DFT results

At the r2SCAN level, Rb2LaNb2O7 (No. 63) shows a mass per unit volume of 5.54 g/cm3.